Calculated properties

[r2SCANh] Sc2WO6 (space group P321): calculated band gap = 4.37 eV
[r2SCAN+rVV10] C12H18Br2 (space group P21/c): calculated band gap = 4.67 eV
[HSE12] Sc3Rh4Cu (space group R-3m), (10-10) surface, 6.4 Å film: calculated band gap = 0.00 eV
[r²SCAN] BaAl (space group Pm-3m): calculated band gap = 0.00 eV
[HSE06 with spin-orbit coupling] ZnIn2As2Te (space group Imm2): calculated band gap = 0.71 eV
[HSE] Mn2RuAuSb2 (space group P-4m2): calculated band gap = 0.00 eV
[rev-vdW-DF2] InSBr (space group P3m1): calculated band gap = 1.91 eV
[G0W0 from r2SCAN, plus r2SCAN's shift by spin-orbit coupling] wurtzite-derived zinc silicon nitride, using the r²SCAN-relaxed structure: calculated band gap = 5.23 eV
[LDA+U] trititanium tetranitride (space group R-3m) (remark: doubtful: so small a gap may close between the k-points): calculated band gap = 0.03 eV; vs experiment: Ti3N4 (phase not stated): optical gap = 0.93 eV
[HSE] TiRu6Si5 (space group Cmmm), -0.5% [010] uniaxial strain: calculated band gap = 0.00 eV
[HSE] Rb8OBr3Cl3 (space group R-3m): calculated band gap = 2.84 eV
[HSE] CsRbSrSi4 (space group R3): calculated band gap = 2.12 eV
[HSE] half-Heusler LiAlSn (space group F-43m): calculated band gap = 0.46 eV
[SCAN] hexaboron monoxide (space group R-3m): calculated band gap = 2.13 eV
[HSE] Na2InHf2N4F (space group R-3m): calculated band gap = 3.77 eV
[HSE] La2SnI8 (space group C2/m): calculated band gap = 2.42 eV
[r²SCAN] Mg4NiBi2 (space group I4/mcm): calculated band gap = 0.00 eV
[HSE] BiGaS3 (space group Ama2): calculated band gap = 2.41 eV
[DFT-LDA] BaCaCu4In2 (space group Pmm2): calculated band gap = 0.00 eV
[HSE] HfTiNbSn (space group P4mm): calculated band gap = 0.00 eV
[HISS] AgCuF6 (space group R-3), (11-20) surface plane, 5.2 Å thick layer: calculated band gap = 2.89 eV
[HSE] Ba3NiON2 (space group P4/mmm): calculated band gap = 1.96 eV
[HSE] Ca3BiSb (space group Pmmn): calculated band gap = 1.03 eV
[GW (G0W0 from HSE06)] SrLaVO4 (space group I4mm): calculated band gap = 2.42 eV